DFT results

We ran r²SCAN on orthorhombic ScFeGe2 in Pbam and found that its magnetic moment per atom is 0.00 μB per atom.
When Ti4CuGaC2 in P-6m2 is calculated with r²SCAN, the principal component of the electric field gradient at the copper site is -4.81 ×10²¹ V/m², the asymmetry parameter η of the Cu EFG tensor is 0.00, the absolute value of the nuclear quadrupole coupling constant of copper is 25.6 MHz, the highest-frequency Cu NQR line is 12.8 MHz, the principal component of the electric field gradient at the gallium site is -15.4 ×10²¹ V/m² and the asymmetry parameter η of the Ga EFG tensor is 0.00.
When the cubic LaH2(111)/rhombohedral KTbS2(0001) interface is calculated with r2SCAN+rVV10 with HSE06 band edges (remark: this method failed a lab check: a barrier's change between two metals on one substrate; 4f levels left out), the φBn is 1.56 eV and the φBp is 1.58 eV.
When monoclinic Sc6In3PN2 in C2/m is calculated with r²SCAN, the lowest optical phonon frequency at Γ (imaginary shown as negative) is 79.69 1/cm.
We ran HSE06 on the In(3d5/2) photoemission peak of β-InSe in P63/mmc and found that its EB referred to the valence-band maximum (VBM) is 441.73 eV.
We ran r2SCAN+D3(BJ) on trigonal TaWMo2S8 in P3m1 (+1.5% biaxial strain in the (0001) plane, other dimensions held) and found that its lowest optical phonon frequency at Γ (imaginary shown as negative) is 17.14 1/cm.
We ran r²SCAN on orthorhombic Ga3Al4 in Immm and found that its average Bader volume of Ga is 19.1 Å^3 and its average Bader volume of Al is 14.4 Å^3.
We ran PBEsol on YNiBC in P4/nmm and found that its modulus of rigidity (G) is 95 GPa and its tensile modulus is 240 GPa.